Computed values

Task: estimate the r2SCAN+rVV10 result for Rb3Tm2Cu4Br13 in Pn-3.
Answer: unit cell volume 1291 Å³, number of atoms in the cell 44 and volume per atom 29.34 Å³

Q: What does r2SCAN give for AlV4S8 in F-43m?
A: The unit cell volume (Z = 4) is 912.6 Å³ and the volume per atom is 17.55 Å³.

Q: What does r2SCAN give for Ba2Sr2Ag in P4/mmm?
A: The unit cell volume (5 atoms) is 267.7 Å³.

Q: What does r2SCAN+rVV10 give for cubic Dy2CdTe4 in Fd-3m?
A: The unit cell volume (Z = 8) is 1954 Å³.

Task: estimate the PBEsol result for PbSn2S3 in P-3m1.
Answer: unit cell volume (6 atoms) 145.4 Å³ and volume per atom 24.24 Å³

Q: What does r2SCAN give for La2Zn17 in R-3m?
A: The unit cell volume (hexagonal axes) is 928.0 Å³, the number of formula units Z is 3 and the volume per atom is 16.28 Å³.

Q: What does MACE-MPA-0 (machine-learned potential) give for tetragonal ZrSiO4 in P4/mmm?
A: The unit cell volume is 57.93 Å³ and the number of atoms in the cell is 6.

Task: estimate the r2SCAN result for BaRu2SiAs in I4mm.
Answer: unit cell volume (Z = 2) 208.2 Å³